DFT results

| Compound | Symmetry | Functional | Result |
|---|---|---|---|
| CsHgInI4 | P21/m, No. 11 | r2SCAN+rVV10 | Cs 5p PDOS per atom integrated over occupied states 6.0; occupied Cs 5p band centre relative to the VBM -7.66 eV; Hg 5d PDOS per atom integrated over occupied states 10; occupied Hg 5d band centre relative to the VBM -4.38 eV; In 5s PDOS per atom integrated over occupied states 1.1; occupied In 5s band centre relative to the VBM -5.99 eV |
| YScNiRu | P4mm | r²SCAN | Y 4d PDOS per atom integrated over occupied states 2.2; occupied Y 4d band centre relative to E_F -2.19 eV; Sc 3d PDOS per atom integrated over occupied states 1.8; occupied Sc 3d band centre relative to E_F -2.12 eV; Ni 3d PDOS per atom integrated over occupied states 8.9; occupied Ni 3d band centre relative to E_F -1.85 eV |
| SrPuGe | P4/nmm | r²SCAN | Pu 6d PDOS per atom integrated over occupied states 2.3; occupied Pu 6d band centre relative to E_F -2.26 eV; Pu 5f PDOS per atom integrated over occupied states 5.5; occupied Pu 5f band centre relative to E_F -0.88 eV; Ge 4s PDOS per atom integrated over occupied states 1.4; occupied Ge 4s band centre relative to E_F -7.91 eV |
| BaCuSeF | P4/nmm, No. 129 | r²SCAN | F 2p PDOS per atom integrated over occupied states 5.7; occupied F 2p band centre relative to the VBM -5.67 eV |
| La3Nb2N6 | I4/mmm, No. 139 | r²SCAN | La 5d PDOS per atom integrated over occupied states 1.4; occupied La 5d band centre relative to E_F -3.99 eV; La 4f PDOS per atom integrated over occupied states 0.2; occupied La 4f band centre relative to E_F -3.08 eV; Nb 4d PDOS per atom integrated over occupied states 2.9; occupied Nb 4d band centre relative to E_F -4.78 eV |
| C15H21NO2 | P-1, No. 2 | r2SCAN+rVV10 | C 2p PDOS per atom integrated over occupied states 2.9; occupied C 2p band centre relative to the VBM -4.07 eV; H 1s PDOS per atom integrated over occupied states 0.7; occupied H 1s band centre relative to the VBM -5.09 eV; O 2p PDOS per atom integrated over occupied states 4.7; occupied O 2p band centre relative to the VBM -2.80 eV |
| CsHIF | Cm, No. 8 | r2SCAN+rVV10 | F 2p PDOS per atom integrated over occupied states 5.6; occupied F 2p band centre relative to the VBM -5.15 eV |
| Zr2Ru5B2P | P4/mbm, No. 127 | r²SCAN | P 3p PDOS per atom integrated over occupied states 3.4; occupied P 3p band centre relative to E_F -5.21 eV |
| CuV2(P2O7)2 | P21/c | r2SCAN+U | Cu 3d PDOS per atom integrated over occupied states 9.2; occupied Cu 3d band centre relative to the VBM -3.16 eV; V 3d PDOS per atom integrated over occupied states 3.0; occupied V 3d band centre relative to the VBM -2.46 eV; P 3p PDOS per atom integrated over occupied states 1.1; occupied P 3p band centre relative to the VBM -7.10 eV |
| Fe4Co8Ga3Ge | R-3m, No. 166 | r²SCAN | Ga 4p PDOS per atom integrated over occupied states 2.8; occupied Ga 4p band centre relative to E_F -4.05 eV; Ge 4s PDOS per atom integrated over occupied states 1.4; occupied Ge 4s band centre relative to E_F -10.20 eV; Ge 4p PDOS per atom integrated over occupied states 3.3; occupied Ge 4p band centre relative to E_F -4.79 eV |
| LaNi2Ge | P63/mmc, No. 194 | r²SCAN | La 5d PDOS per atom integrated over occupied states 2.1; occupied La 5d band centre relative to E_F -2.47 eV; La 4f PDOS per atom integrated over occupied states 0.2; occupied La 4f band centre relative to E_F -1.78 eV; Ni 3d PDOS per atom integrated over occupied states 8.9; occupied Ni 3d band centre relative to E_F -1.99 eV |
| Ba4SrAl5Ge | P-6m2 | r²SCAN | Ge 4p PDOS per atom integrated over occupied states 4.2; occupied Ge 4p band centre relative to E_F -0.87 eV |